Calculations on NiAl2Se4 (No. 166) with HSE yield a calculated bandgap in the monolayer limit of 2.22 eV.
Calculations on PtS2 (No. 186) with HSE yield a calculated bandgap in the monolayer limit of 2.70 eV.
Calculations on CuPt2F12 (P-1) with r2SCAN+rVV10 (remark: The free layer's work function lies outside the usual range, so it may be wrong) yield a calculated bandgap in the monolayer limit of 0.00 eV and a calculated energy gap in the semiconducting spin channel of a single layer of 3.15 eV.
With r2SCAN+U+rVV10, we obtain for MnP5O15 (P21/m) a calculated bandgap in the monolayer limit of 1.22 eV and a calculated lowest spin-allowed direct gap of the isolated layer of 1.23 eV.
With HSE, we obtain for TlBr3 (No. 12) a calculated bandgap in the monolayer limit of 2.88 eV.
With HSE, we obtain for Mn3TiO8 (No. 166) a calculated bandgap in the monolayer limit of 3.58 eV.
With HSE, we obtain for CuAu2F8 (P-1) a calculated bandgap in the monolayer limit of 3.82 eV.